When BaMg3In2 (space group C2/m) is calculated with DFT-r2SCAN, the DOS at E_F is 0.48 per eV per atom.

When CaNi2Ga5 (space group Immm) is calculated with DFT-r2SCAN, the imaginary part of the dielectric constant due to interband transitions at 3 eV is 14 and the imaginary part of the dielectric constant due to interband transitions at 5 eV is 7.9.

When the Ga5NAs4 (100) surface (space group Imm2) (7.7 Å film) is calculated with BEEF-vdW (remark: doubtful: it includes the strain energy of another functional's geometry), the specific surface energy is 0.48 J m-2.

When MoAg4 (space group I4/mmm) (on the lattice of MoPt4) is calculated with DFT-r2SCAN, the nearest-neighbor distance averaged over all atoms is 2.748 angstrom and the average distance from the Ag site to its 12 nearest neighbors is 2.781 angstrom.

When ordered In0.5Al0.5Te (space group I4/mcm) is calculated with HSE06 + spin-orbit coupling, the Seebeck coefficient S (undoped, DOS scattering, 300 K) is -52 μV/K, the Seebeck coefficient S (undoped, DOS scattering, 600 K) is -44 μV/K and the Seebeck coefficient S (undoped, DOS scattering, 900 K) is -41 μV/K.

When ZrSiAs (space group Pnma) is calculated with DFT-r2SCAN (remark: elastically unstable), the C11 is 221 GPa, the C12 is 61.8 GPa, the C13 is 67.2 GPa, the C22 is 233 GPa, the C23 is 71.4 GPa and the C33 is 257 GPa.

We ran DFT-r2SCAN on V2IrGa (space group Immm) and found that its imaginary part of the dielectric constant due to interband transitions at 0.5 eV is 57, its imaginary part of the dielectric constant due to interband transitions at 0.75 eV is 42, its imaginary part of the dielectric constant due to interband transitions at 1 eV is 34, its imaginary part of the dielectric constant due to interband transitions at 1.25 eV is 32, its imaginary part of the dielectric constant due to interband transitions at 1.5 eV is 30 and its imaginary part of the dielectric constant due to interband transitions at 2 eV is 27.

When the (010) surface of Sc9Te2 (space group Cmc21) (ending in Sc over Sc (out of 3 Sc), 2 Sc (out of 3 Sc) and Sc) is calculated with DFT-r2SCAN, the WF is 3.34 eV.

When TaSiO4 (space group P-1) is calculated with DFT-r2SCAN, the calculated band gap is 0.38 eV.

We ran DFT-r2SCAN on LaFeNiP2 (space group I-4m2) and found that its Fe–P nearest-neighbor distance is 2.25 angstrom, its Ni–P nearest-neighbor distance is 2.25 angstrom and its La–P nearest-neighbor distance is 3.17 angstrom.

When Be3ZnSe4 (space group P-43m) is calculated with M11, the calculated band gap is 7.76 eV.

When BaMnCl5 (space group Cc) is calculated with r2SCAN+U+rVV10, the density of states effective mass for electrons is 11 m₀, the effective density of states at the conduction band edge at room temperature is 8.7e+20 cm⁻³, the CB1–CB2 separation within the CBM spin channel is 0.00 eV, the hole effective mass m_h* is 3.0 m₀, the density-of-states mass m_d* for holes is 7.2 m₀ and the effective density of states in the valence band at room temperature is 4.9e+20 cm⁻³.

When Cd2SnSiAs4 (space group I-42m) is calculated with r2SCAN+rVV10, the shear modulus μ is 27.5 GPa, the modulus of elasticity in tension is 72.2 GPa, the ν is 0.31, the density is 5.41 g/cm^3, the bulk modulus under hydrostatic loading is 63.1 GPa and the A^U is 0.72.

We ran r2SCAN+rVV10 on RbAuPuS3 (space group Cmcm) and found that its formation energy relative to the convex hull is 0.0 meV per atom, its atomisation energy per atom is 4.30 eV per atom, its density is 6.77 g/cm^3 and its ΔH_f (incl. SOC) is -1.374 eV per atom.

We ran r2SCAN+U on Ba2VO4 (space group P21/c) and found that its average spin moment m_s per V site including the moments it induces is 1 μB.

When NaSrVO4 (space group P21/c) is calculated with DFT-r2SCAN, the hole mass 16° off the bc-plane normal is 2.5 m₀, the m*_h,b is 4.2 m₀ and the hole eff. mass (16° from c) is 15 m₀.

We ran r2SCAN+rVV10 on Y2Bi4S9 (space group P-3c1) (at 300 K) and found that its 100 × F_cubic/F_harmonic at classical thermal displacements is 20, its four-phonon percentage of the total scattering rate of heat-carrying phonons is 10 and its percentage contribution of tunneling to thermal conductivity is 22.

We ran DFT-r2SCAN on ZnCdSi2P3As (space group P1) and found that its atomic volume is 20.7 Å³/atom.

When PtSnO4 (space group I41md) (at 600 K) is calculated with DFT-r2SCAN, the a-axis lattice thermal conductivity is 7.3 W/mK, the phonon thermal conductivity along b is 7.3 W/mK and the c-axis lattice thermal conductivity is 10 W/mK.

We ran DFT-r2SCAN on Sb substituting for Si at the CoSi2(001)/Si(001) interface with a half monolayer of Co (1.69×10¹⁴ per cm²) (remark: the contact is strongly strained; an idealized interface; this method failed its lab check) and found that its site energy w.r.t. the main interface site (substitutional, bulk-like Si) is 0.90 eV, its relative energy (Si site in the 7th atomic layer of Si vs. main interface site) is 0.77 eV, its ΔE (substituting for Si in Si atomic layer 3, relative to the main interface site) is 0.39 eV, its energy difference ΔE (substitutional site in the 2nd Si atomic plane minus main interfacial site) is 0.24 eV, its ΔE vs. main interface site (Si site, atomic layer 1 of Si) is 0.14 eV and its energy change on moving the impurity from the main interface site to the Si site in the second atomic layer of CoSi2 is 0.00 eV.

We ran DFT-PBEsol on UAu2Sn (space group R-3m) (+0.75% uniaxial strain along [1-100]) and found that its net spin moment is 0.00 Bohr magnetons per atom.

We ran r2SCAN and r2SCAN+rVV10 on Sr5SeS4 (space group C2/m) and found that its clamped-ion dielectric permittivity ε(∞) is 4.39, its ionic dielectric constant is 5.86, its index of refraction is 2.09, its optical anisotropy Δn is 0.001, its below-bandgap Fresnel reflectance is 0.125 and its clamped-ion polarisability is 35.2 Å³ per formula unit.

We ran DFT-r2SCAN on TiTaCuAu (space group P4mm) and found that its imaginary part of the dielectric constant due to interband transitions at 3 eV is 16 and its imaginary part of the dielectric constant due to interband transitions at 5 eV is 9.6.

We ran DFT-r2SCAN on TiRhPtSn (space group I-4m2) and found that its real part of the dielectric function at 633 nm is 14 and its optical dielectric constant (imaginary part, 633 nm) is 20.